First-principles data

orthorhombic MgSiN$_2$(010) deposited on cubic PbTe(100) by r²SCAN+rVV10 with HSE06 band edges => valence offset (film less substrate) -2.46 eV, conduction offset (film less substrate) 2.74 eV
Sr$_3$AsO [Cmcm, #63] by r²SCAN+rVV10 => field gradient Vzz (As) 1.36 ×10²¹ V/m², field gradient's asymmetry (As) 0.47, quadrupole coupling size (As) 10.2 MHz, highest NQR line (As) 5.29 MHz, field gradient Vzz (O) 1.14 ×10²¹ V/m², field gradient's asymmetry (O) 0.36
NaRuF6 [#148], (0001) plane strained biaxially by +0.5% by GGA-PBEsol (remark: doubtful: it relaxed to a cell whose proportions differ from the given one's by over 8%) => volume 16.8 Å³ per atom
Fr2AgF4 [Cmce] by r²SCAN => mean electron mass 2.90 electron masses
LiCeB$_3$H$_{12}$Cl [I-43m, #217] by r²SCAN => energy above hull 27 meV/atom, cohesive energy 3.46 eV/atom, density 1.87 g/cm³
potassium bismuth sulfide [R3m, #160] by HSE => energy of formation -0.79 eV per atom
ScY$_7$O$_{12}$ [C2/c, #15] by r²SCAN => rms displacement at 298 K (Y, a) 0.063 Å, rms displacement at 298 K (Y, b) 0.062 Å, rms displacement at 298 K (Y, c) 0.062 Å, rms displacement at 298 K (Sc, a) 0.065 Å, rms displacement at 298 K (Sc, b) 0.067 Å, rms displacement at 298 K (Sc, c) 0.066 Å
AlZnHf$_2$ [Pmmm, #47] by GAM => volume 18.5 Å³ per atom